r2SCAN gives Gd<sub>2</sub>Te<sub>3</sub> (gadolinium telluride) (space group P-4m2, #115) a volume of the conventional unit cell (Z = 1) of 162.2 Å³. r2SCAN gives the Hf-Ta-Nb compound HfTa<sub>3</sub>Nb (space group Cmcm, #63) a volume of the conventional unit cell of 375.0 Å³ and a number of formula units Z of 4. SevenNet-l3i5 (machine-learned potential) gives SrCa5Mg4 (space group P4/mmm) a volume of the conventional unit cell of 346.3 Å³ and a number of formula units Z of 1. r2SCAN+D4 gives Ge<sub>5</sub>Te<sub>4</sub>Se (space group R3m, #160) a volume of the conventional unit cell (hexagonal axes) of 810.3 Å³ and a number of formula units Z of 3. PBE gives HfSnO<sub>4</sub> (hafnium tin oxide) (space group P4/mmm, #123) a volume of the conventional unit cell (Z = 1) of 67.06 Å³. r2SCAN+rVV10 predicts that RbInBr<sub>2</sub> (rubidium indium bromide) (space group I4<sub>1</sub>/amd, #141) has a volume of the conventional unit cell (16 atoms) of 600.6 Å³. SevenNet-l3i5 (machine-learned potential) gives NaGeP (space group P6<sub>3</sub>mc, #186) a volume of the conventional unit cell of 132.5 Å³ and a number of formula units Z of 2. PBE+D3(BJ) predicts that AlIn<sub>3</sub>Ga<sub>2</sub>Se<sub>4</sub>S<sub>2</sub> (space group Cm, #8) has a volume of the conventional unit cell (Z = 2) of 622.0 Å³ and a volume per atom of 25.92 Å³. HSE06 predicts that alpha-ThSi2-type LaSi<sub>2</sub> (space group I4<sub>1</sub>/amd, #141) has a volume of the conventional unit cell (Z = 4) of 259.8 Å³. r2SCAN gives the Sr-Mg compound Sr<sub>2</sub>Mg<sub>17</sub> (space group R-3m, #166) a volume of the conventional unit cell (hexagonal axes, 57 atoms) of 1468 Å³ and a volume per atom of 25.75 Å³. r2SCAN predicts that NdHoB<sub>2</sub>N<sub>4</sub> (space group R32, #155) has a volume of the conventional unit cell (hexagonal axes, 72 atoms) of 835.9 Å³. LDA gives ZrRuSi (zirconium ruthenium silicide) (space group Imm2, #44) a volume of the conventional unit cell of 191.0 Å³ and a number of atoms in the cell of 12.